[r²SCAN with HSE06 band edges] AgIn(SO4)2 [C2/m], In vacancy, in the growth that favours it most (remark: further charges may be stable): formation energy in the -2 charge state with the Fermi level at the valence band maximum = 5.21 eV, formation energy in the -3 charge state with the Fermi level at the valence band maximum = 7.73 eV
[r²SCAN+rVV10 and r²SCAN] AlGaMgTe₂Se₂ [C2]: elastic stiffness C11 = 74.3 GPa, elastic stiffness C12 = 31.2 GPa, elastic stiffness C13 = 14.6 GPa, elastic stiffness C22 = 47.5 GPa, elastic stiffness C23 = 30.0 GPa, elastic stiffness C33 = 56.8 GPa
[r²SCAN] orthorhombic platinum monogermanide, wavelength: 1064, thickness: 10: b* = -5, C* (CIE L*C*h) = 5, solar absorptance of a flat surface = 46 %, luminous transmittance in daylight (10 nm film) = 22 %, energy width of the hyperbolic regime = 0.00 eV, ΔR between polarizations at 1064 nm = 18 points
[RPA+ on r²SCAN's orbitals] monoclinic hafnium oxide, Zr interstitial migration, +4 charge state (remark: this method missed its lab check): Em along [1 0 0] = 2.43 eV
[r²SCAN+rVV10] molybdenum monoboride (001)/ruthenium diantimonide (101) interface: shortest interfacial contact distance = 2.19 angstrom, interface dipole potential step ΔV = -0.08 eV
[r²SCAN] Gd3Si5 on Si(001), with segregated C: interfacial energy per unit area (γ_int) = 1.16 J/m^2
[r²SCAN+U and HSE06] CrErO₄ [I4₁22]: longitudinal e_max = 0.00 C m⁻², maximum longitudinal piezoelectric strain coefficient = 0.0 pC/N, maximum piezoelectric strain constant in shear = 2.5 pC/N, unsigned hydrostatic piezo coefficient dh = 0.0 pC/N, maximum g33 over all directions = 0.0 mV m/N, maximum k_t² = 0.0 %
[r²SCAN] Pd₂IrMgB [P4/mmm]: electric field gradient Vzz at B = -0.74 ×10²¹ V/m², B-site field-gradient asymmetry parameter = 0.00, B NQCC (absolute value) = 0.730 MHz, highest B NQR frequency = 0.365 MHz
[r²SCAN] In₂Au₅ [C2/m]: unscreened intraband plasma energy = 6.73 eV, lowest of the three principal unscreened plasma energies = 5.98 eV, negative of the ratio of the real to the imaginary part of the permittivity at 633 nm = 1.2, solar absorptance of an opaque sample = 22 %, luminous transmittance T_lum for a 10 nm thin film = 23 %, energy width ΔE of the hyperbolic window = 0.00 eV
[r²SCAN] L10 MnGa [P4/mmm], dilute Si solute (remark: it replaces Ga; with a chemical potential of -0.36 eV for the replaced atom): impurity solution energy relative to its pure element = -0.30 eV
[r²SCAN+rVV10] Sr2CaMgSe4 [P2/m]: electric field gradient Vzz at Ca = 0.58 ×10²¹ V/m², Ca-site field-gradient asymmetry parameter = 0.39, Ca NQCC (absolute value) = 0.577 MHz, highest Ca NQR frequency = 0.122 MHz, electric field gradient Vzz at Mg = -0.148 ×10²¹ V/m², Mg-site field-gradient asymmetry parameter = 0.73
[HSE06+SOC] YPtSb [F-43m], holes: 900 K Seebeck coefficient when doped to 1e+18 carriers per cubic centimeter = 218 uV/K, 900 K Seebeck coefficient when doped to 1e+19 carriers per cubic centimeter = 298 uV/K, 900 K Seebeck coefficient when doped to 1e+20 carriers per cubic centimeter = 143 uV/K